Crystal & Space group & Method & Remark & Result \\
\hline
InAl5SbAs5 & Pmm2 & SevenNet-l3i5+D3(BJ) (machine-learned potential) & - & unit-cell volume 296.9 Å³; number of atoms in the cell 12; volume per atom 24.74 Å³ \\
TiSrSb & I4/mmm, tetragonal & DFT-r2SCAN & doubtful: a missing or small moment may come from starting with too little spin, or none & conventional cell volume (Z = 4) 332.4 Å³; volume per atom 27.70 Å³ \\
SnLiP & P6₃mc, hexagonal & rev-vdW-DF2 & - & cell volume V (Z = 2) 131.2 Å³ \\
Mn₂NaH₃O & I4̄m2, tetragonal & DFT-r2SCAN & - & conventional cell volume 152.5 Å³; number of atoms in the cell 14 \\
vendidaite (Al₂(SO₄)(OH)₃Cl·6H₂O) & - & r2SCAN+rVV10 & - & unit cell volume 1133 Å³; number of atoms in the cell 128 \\
PbU & Pm3̄m, cubic & HSE03 & - & volume of the unit cell (2 atoms) 55.80 Å³ \\
LuIn2GaO6 & R3 & DFT-PBE & - & unit cell volume (hexagonal axes, Z = 3) 377.5 Å³ \\
NaAgCl2 & R3m & DFT-PBEsol & - & volume of the conventional unit cell (hexagonal axes, Z = 3) 325.5 Å³ \\
Lu2In & P63/mmc & DFT-r2SCAN & - & conventional cell volume 155.7 Å³; number of atoms in the cell 6; volume per atom 25.95 Å³ \\
ScSbSe & I4/mmm, tetragonal & HSE12s & - & unit-cell volume (Z = 4) 274.1 Å³ \\
Al₇La₆ & R3̄m, rhombohedral & r2SCAN+rVV10 & - & unit-cell volume (hexagonal axes) 972.2 Å³; number of formula units Z 3; volume per atom 24.93 Å³ \\
Rb2HgSe & Fm-3m & DFT-PBEsol & - & unit-cell volume 540.6 Å³; number of atoms in the cell 16; volume per atom 33.79 Å³ \\
Co₂₂B₆Sb & Fm3̄m, cubic & DFT-PBE & - & volume of the unit cell 1159 Å³; number of formula units Z 4; volume per atom 9.990 Å³ \\
AlInS₃ & P6₃/mmc, hexagonal & DFT-PBEsol & - & unit cell volume 204.1 Å³; number of atoms in the cell 10 \\
GaGe & P6₃/mmc, hexagonal & PET-MAD-S 1.6 (machine-learned potential) & - & cell volume 78.13 Å³; number of formula units Z 2 \\
PdK₂Se₁₀ & Pbam, orthorhombic & AM05 & - & unit cell volume (Z = 4) 1582 Å³ \\